With rev-vdW-DF2, we obtain for W₂VS₄Se₂ [#156] (AFM, alternating (0001) planes) a net magnetic moment μ of 0.00 μ_B/atom. With DFT (r2SCAN), we obtain for ZnMn2WN4 [Pmn21] a net magnetic moment μ of 0.00 μ_B/atom. Calculations on RbLiNpSe₃ [#11] with r²SCAN+rVV10 yield a net magnetic moment μ of 0.00 μ_B/atom. Calculations on LaZnSi3 [I4mm] with DFT-PBEsol yield a net magnetic moment μ of 0.00 μ_B/atom.